{"formula": "tetragonal MgGeP2(100) on top of orthorhombic Ta3N5(110)", "xc": "r2SCAN+rVV10 with HSE06 band edges", "hole barrier from the film into the substrate [eV]": 0.86, "electron barrier from the substrate into the film [eV]": 0.71}
{"formula": "NiEr2As2", "sg": "P6_3/mmc, #194", "xc": "r2SCAN", "modulus of rigidity (G) [GPa]": 55.5, "elastic modulus [GPa]": 142, "transverse contraction ratio": 0.28, "ρ [g/cm^3]": 9.05, "bulk modulus [GPa]": 105, "Ranganathan–Ostoja-Starzewski anisotropy index": 0.16}
{"formula": "Bi2Ba5O10", "sg": "Cc, #9", "case": "H_i center, at the chemical potentials of the host's decomposition phases", "xc": "r2SCAN with HSE06 band edges", "remark": "further charges may be stable", "formation energy for EF in the middle of the band gap [eV]": -0.36}
{"formula": "SnZnSbAs", "sg": "Cc, #9", "case": "Pr_Zn center", "xc": "r2SCAN+rVV10 with HSE06 band edges", "remark": "4f levels left out", "transition level ε(0/+1) measured from the VBM [eV]": 0.51, "transition level ε(0/+1) measured down from the CBM [eV]": 0.00}